HSE06 predicts that the niobium zirconium titanium nitride NbZr3Ti2N6 (P-3m1) has a density of states within about 0.4 eV of the Fermi energy of 0.333 states/eV per atom.
LDA predicts that a neutral phosphorus monovacancy (site 5 of 6) in In5Ga3P6As2 (Pm) (32-atom supercell, referenced to the pure elements) (remark: doubtful: it includes the strain energy of another functional's geometry) has an energy of formation of 2.5 eV.
r2SCAN-L predicts that BaSi4O9 (P-6c2) (remark: doubtful: it includes the strain energy of another functional's geometry) has a ΔH_f of -2.9 eV atom⁻¹.
r2SCAN+rVV10 predicts that C4H3KO4 (Pbcm) has an energy above the convex hull of 183 meV per atom, a cohesive energy E_c of 5.10 eV atom⁻¹ and a calculated density of 1.90 g/cc.
r2SCAN predicts that intermetallic Ru3Rh (Pmm2) has a N_4d(E_F) of Ru in states/(eV·Ru atom) of 0.86 and a N_4d(E_F) of Rh in states/(eV·Rh atom) of 0.67.
r2SCAN gives Ce2H4S (R-3m) an energy above the convex hull of 0.0 meV per atom, a cohesive energy E_c of 4.03 eV atom⁻¹ and a calculated density of 5.37 g/cc.
the RPA on formation and cohesion (on r2SCAN's orbitals) gives Sc3Ge2S (Immm) a RPA cohesive energy of 4.88 eV atom⁻¹ and a ΔE_f^RPA of -1.16 eV atom⁻¹.
r2SCAN+rVV10 predicts that Fm-3m CoSi2(111) on P-4m2 AlInP2(112) [zincblende (110)] has a smallest cross-interface atomic separation of 2.27 Å and a dipole-induced potential shift at the interface of 0.85 eV.